First-principles data

Compound	Symmetry	Theory	Result
TaSiGe₂	R3m	PET-MAD-S 1.6 (machine-learned potential)	volume of the conventional unit cell (hexagonal axes) 274.3 Å³; number of formula units Z 3; volume per atom 22.86 Å³
Cu2HgGeTeSe3	Cm	r2SCAN+rVV10	unit cell volume 386.9 Å³; number of formula units Z 2; volume per atom 24.18 Å³
SnSi₃O₈	Pmmm	rigid-ion Morse (force field)	cell volume V (12 atoms) 110.6 Å³; volume per atom 9.220 Å³
Zr2GeSiO8	I-4	MACE-MPA-0 (machine-learned potential)	unit cell volume (24 atoms) 253.9 Å³; volume per atom 10.58 Å³
HfZrSi4	Pmma	PBE	cell volume V 199.6 Å³; number of atoms in the cell 12; volume per atom 16.63 Å³
Ba₃ZnO₄	R3̄c	AM05	cell volume V (hexagonal axes, Z = 6) 886.8 Å³; volume per atom 18.48 Å³
NaLiMn2O4	P2/m	MACE-MPA-0 (machine-learned potential)	cell volume 85.55 Å³; number of atoms in the cell 8
Ag₂CdCl₄	Imma	r2SCAN+rVV10	unit-cell volume (Z = 4) 681.5 Å³
ZnAl₁₆Sn₇O₃₂	Pm	r2SCANh	unit-cell volume (56 atoms) 787.4 Å³
BaIBr	F4̄3m	HSE06+D3	unit cell volume (Z = 4) 511.2 Å³; volume per atom 42.60 Å³
Na₇Sb₆S₁₃	R3̄	r2SCAN+rVV10	unit-cell volume (hexagonal axes) 1750 Å³; number of formula units Z 3
NiRhCu	P3m1	r2SCAN	cell volume 36.57 Å³; number of formula units Z 1
CdS	P3m1	r2SCAN	unit cell volume 509.2 Å³; number of atoms in the cell 20
RbVTeO₆	P1	r2SCAN	volume of the unit cell (Z = 4) 501.1 Å³; volume per atom 13.92 Å³
ZrCo₃B₂	P6/mmm	PET-OMAD-S (machine-learned potential)	unit cell volume 60.08 Å³; number of atoms in the cell 6; volume per atom 10.01 Å³
Sc₂ZnIn	Fm3̄m	PET-OMat-S (machine-learned potential)	volume of the conventional unit cell 332.8 Å³; number of formula units Z 4